Simulation summary

r²SCAN gives ordered BaIn0.25Ga0.75 in Pmm2 a magnetic moment of 0.28 μ_B/atom.
r²SCAN gives Ho2CdGe2 (holmium cadmium germanide) in P4/mbm an unscreened Drude ħω_p of 3.04 eV, a smallest principal Drude plasma energy ħω_p of 2.80 eV, a lowest plasmon energy ħω_pl of 14.92 eV, a solar absorptivity of the opaque material of 51 %, a VLT (10 nm film) of 22 % and a spectral extent of optical hyperbolicity of 0.00 eV.
r²SCAN gives BaSr2Pt2 in P4/mbm a V/N of 30.1 Å³/atom.
r2SCAN+rVV10 predicts that Y8Ge3TeSe4 in R-3m has a volume-specific absorption cross-section σ_abs/V of a small sphere in H₂O (400–700 nm) of 16 μm²/μm³ and a volume-specific absorption cross-section σ_abs/V of a small sphere in H₂O (700–1350 nm) of 8.4 μm²/μm³.